Calculated properties

Crystal, Space group, Theory, Result
CuRhV6, Pm-3, "a learned potential, harmonic, at constant volume, without any electrons' part, on a structure that the potential relaxed and DFT didn't", "constant-volume heat capacity C_V at 298 K (MLIP, harmonic approximation) 183.2 J/(mol K)"
GeIn4S4, Pa-3, r²SCAN, vibrational entropy S_vib at T = 50 K 45.9 J/(mol K); vibrational entropy S_vib at T = 100 K 116.1 J/(mol K); vibrational entropy S_vib at T = 200 K 230.4 J/(mol K); vibrational entropy S_vib at T = 298 K 310.5 J/(mol K); vibrational entropy S_vib at T = 600 K 460.8 J/(mol K); vibrational entropy S_vib at T = 1000 K 574.2 J/(mol K)
In3La6Pt, Pnnm, r²SCAN, ΔE_hull 74 meV/atom; E_coh 4.27 eV per atom; DOS(E_F) 0.89 per eV per atom; unrenormalised electronic heat capacity coefficient 20.9 mJ/(mol K²); crystal density 7.16 g cm⁻³; ΔE_f with SOC -0.625 eV per atom
Hg3Se2Tl, C2/m, r2SCAN+rVV10, ΔE_hull 46 meV/atom; E_coh 1.87 eV per atom; DOS(E_F) 0.003 per eV per atom; unrenormalised electronic heat capacity coefficient 0.048 mJ/(mol K²); crystal density 9.70 g cm⁻³; ΔE_f with SOC -0.187 eV per atom
Al4Si3Sr2Zn, P-4m2, r²SCAN, ΔE_hull 88 meV/atom; E_coh 3.61 eV per atom; DOS(E_F) 0.24 per eV per atom; unrenormalised electronic heat capacity coefficient 5.6 mJ/(mol K²); crystal density 3.49 g cm⁻³
EuPd2P2, I4/mmm, r²SCAN, ΔE_hull 0.0 meV/atom; E_coh 4.42 eV per atom; DOS(E_F) 0.50 per eV per atom; unrenormalised electronic heat capacity coefficient 5.90 mJ/(mol K²); crystal density 8.28 g cm⁻³
Zr5ZnIn3, P63/mcm, r²SCAN, ΔE_hull 0.0 meV/atom; E_coh 4.52 eV per atom; DOS(E_F) 0.72 per eV per atom; unrenormalised electronic heat capacity coefficient 15.30 mJ/(mol K²); crystal density 7.38 g cm⁻³
CaMg8Ni4, I4/mmm, r²SCAN, ΔE_hull 57 meV/atom; E_coh 2.72 eV per atom; DOS(E_F) 0.46 per eV per atom; unrenormalised electronic heat capacity coefficient 14.0 mJ/(mol K²); crystal density 3.40 g cm⁻³